First-principles data

Compound  Space group  Method  Result
CsNdTa2O7  P4/mmm, tetragonal  DFT (r2SCAN)  mean Bader basin volume (Cs) 34.3 Å³; mean Bader basin volume (Nd) 15.8 Å³; mean Bader basin volume (Ta) 9.4 Å³; mean Bader basin volume (O) 14.7 Å³
K2LiScCl6  P21/c, monoclinic  r2SCAN+rVV10  mean Bader basin volume (K) 20.8 Å³; mean Bader basin volume (Li) 3.7 Å³; mean Bader basin volume (Sc) 9.5 Å³; mean Bader basin volume (Cl) 31.1 Å³
Hf6RhSb2  P-62m  DFT (r2SCAN)  mean Bader basin volume (Hf) 17.5 Å³; mean Bader basin volume (Rh) 25.0 Å³; mean Bader basin volume (Sb) 29.3 Å³
Pd6Sn2Se  P-62m, hexagonal  DFT (r2SCAN)  mean Bader basin volume (Pd) 16.9 Å³; mean Bader basin volume (Sn) 16.2 Å³; mean Bader basin volume (Se) 16.4 Å³
Ta2Rh6B  Fm-3m, cubic  DFT (r2SCAN)  mean Bader basin volume (Ta) 12.9 Å³; mean Bader basin volume (Rh) 15.4 Å³; mean Bader basin volume (B) 5.2 Å³
CsTcH2Br8  P-1, triclinic  r2SCAN+rVV10  mean Bader basin volume (Cs) 36.9 Å³; mean Bader basin volume (Tc) 13.7 Å³; mean Bader basin volume (H) 4.3 Å³; mean Bader basin volume (Br) 34.6 Å³
KCuHfS3  Cmcm  DFT (r2SCAN)  mean Bader basin volume (K) 20.3 Å³; mean Bader basin volume (Cu) 12.5 Å³; mean Bader basin volume (Hf) 12.2 Å³; mean Bader basin volume (S) 27.7 Å³
Zr4Cr4MnFe3  Amm2, orthorhombic  DFT (r2SCAN)  mean Bader basin volume (Zr) 15.3 Å³; mean Bader basin volume (Cr) 15.7 Å³; mean Bader basin volume (Mn) 15.5 Å³; mean Bader basin volume (Fe) 16.7 Å³